Y2IrGa (P21/m); DFT (r2SCAN); unscreened intraband plasma energy 3.25 eV; smallest principal Drude plasma energy ħω_p 2.48 eV; lowest plasmon frequency 13.97 eV; Q_LSP (−ε′/ε″) at 633 nm 0.21; fraction of incident sunlight absorbed by an opaque specimen 41 %; visible transmittance T_vis at a film thickness of 10 nm 32 %
YMgPt2P2 (P63/mmc); DFT (r2SCAN); unscreened intraband plasma energy 4.93 eV; smallest principal Drude plasma energy ħω_p 4.29 eV; lowest plasmon frequency 18.76 eV; Q_LSP (−ε′/ε″) at 633 nm 0.55; fraction of incident sunlight absorbed by an opaque specimen 42 %; visible transmittance T_vis at a film thickness of 10 nm 47 %
V2Rh9Cu (P4/mmm); DFT (r2SCAN); unscreened intraband plasma energy 5.09 eV; smallest principal Drude plasma energy ħω_p 4.31 eV; lowest plasmon frequency 9.33 eV; Q_LSP (−ε′/ε″) at 633 nm 0.59; fraction of incident sunlight absorbed by an opaque specimen 24 %; visible transmittance T_vis at a film thickness of 10 nm 7 %
Zr8Pt3Ag (P4/mmm); DFT (r2SCAN); unscreened intraband plasma energy 4.10 eV; smallest principal Drude plasma energy ħω_p 2.95 eV; lowest plasmon frequency 13.17 eV; Q_LSP (−ε′/ε″) at 633 nm 0.13; fraction of incident sunlight absorbed by an opaque specimen 38 %; visible transmittance T_vis at a film thickness of 10 nm 18 %